Crystal  Symmetry  Functional  Wavelength at the reflectance minimum [nm]  dip reflectance [%]
calcium nickel phosphide (Ca3Ni2P3)  #63  DFT-r2SCAN  520  37